According to r2SCAN, AlInPSb in Pmm2 has a unit cell volume (4 atoms) of 109.0 Å³.

According to r2SCAN, Ti4Hf4ScN11 in C2/m has a cell volume V (40 atoms) of 465.6 Å³.

According to SevenNet-0 (machine-learned potential), Nb2LiKSe6 in R3 has a unit-cell volume (hexagonal axes) of 869.2 Å³, a number of atoms in the cell of 30 and a volume per atom of 28.97 Å³.

According to r2SCAN, Pd2Ca5 in C2/c has a volume of the unit cell of 841.7 Å³, a number of atoms in the cell of 28 and a volume per atom of 30.06 Å³.

At the r2SCAN+U level, VMo2O6 in P42/mnm shows a cell volume (18 atoms) of 197.5 Å³ and a volume per atom of 10.97 Å³.

According to r2SCAN, RuZr5Sb3 in P63/mcm has a volume of the unit cell of 383.8 Å³ and a number of atoms in the cell of 18.

According to r2SCAN+U, Mn2CoZnMgLiO8 in Cmc21 has a unit-cell volume of 539.3 Å³, a number of atoms in the cell of 56 and a volume per atom of 9.630 Å³.

At the PET-MAD-S 1.6 (machine-learned potential) level, Ga2Mg4Ag2Se3S5 in P1 shows a unit-cell volume of 375.2 Å³, a number of formula units Z of 1 and a volume per atom of 23.45 Å³.

At the LDA level, Ga2SeS in P-3m1 shows a unit cell volume (8 atoms) of 177.8 Å³.

According to r2SCAN+rVV10, C3H6MnN4O4 in Pca21 has a unit cell volume of 661.0 Å³ and a number of atoms in the cell of 72.

At the r2SCAN level, Al3Nb2Hf2 in P6/mmm shows a volume of the unit cell (7 atoms) of 124.5 Å³ and a volume per atom of 17.79 Å³.

According to vdW-DF3-opt2, iron disilicide (FeSi2) in Cmce has a cell volume of 594.2 Å³ and a number of formula units Z of 16.

According to PBEsol, A15 IrTi3 in Pm-3n has a unit cell volume (8 atoms) of 121.7 Å³ and a volume per atom of 15.22 Å³.

At the r2SCAN level, AlTaTi2 in P4/mmm shows a volume of the unit cell of 67.67 Å³, a number of atoms in the cell of 4 and a volume per atom of 16.92 Å³.

At the r2SCAN+rVV10 level, BiTlO2 in Pmc21 shows a volume of the conventional unit cell of 157.1 Å³ and a number of formula units Z of 2.

According to PBEsol+U, NaReO4 in I41/a has a conventional cell volume of 326.5 Å³, a number of formula units Z of 4 and a volume per atom of 13.60 Å³.